## W5B21 (P63/m)
r²SCAN, at 300 K with vibrations results
unit cell volume: 446.7 Å³
number of formula units Z: 2

## CrOCl (Pmmn)
vdW-DF3-opt2 results
cell volume (Z = 2): 93.54 Å³
volume per atom: 15.59 Å³

## Sm3Rh2Ge3 (Cmcm)
r2SCAN results
unit-cell volume (32 atoms): 670.1 Å³

## Y8AsP3Sb4 (I4/mmm)
r2SCAN results
unit cell volume: 856.1 Å³
number of atoms in the cell: 32

## K3U4O12 (R-3m)
r²SCAN+U results
unit-cell volume (hexagonal axes, 57 atoms): 935.4 Å³

## VB2 (C2/m)
r2SCAN results
cell volume V (72 atoms): 568.8 Å³

## TlCu2Se2 (I4/mmm)
PBEsol results
volume of the unit cell: 202.2 Å³
number of formula units Z: 2

## LaInSb2 (P4/nmm)
r2SCAN results
unit cell volume (Z = 2): 240.1 Å³
volume per atom: 30.01 Å³

## AsP2S6 (P-31m)
r²SCAN+rVV10 results
unit cell volume (9 atoms): 171.3 Å³

## Ag2ZnPbTe4 (I-42m)
HSE06 results
unit cell volume: 530.5 Å³
number of formula units Z: 2
volume per atom: 33.16 Å³

## NaAlSiS4 (I-4)
PET-OMAD-S (machine-learned potential) results
unit cell volume (Z = 2): 325.8 Å³

## LaTiBiO6 (P312)
HSE06 results
volume of the unit cell: 127.7 Å³
number of atoms in the cell: 9
volume per atom: 14.19 Å³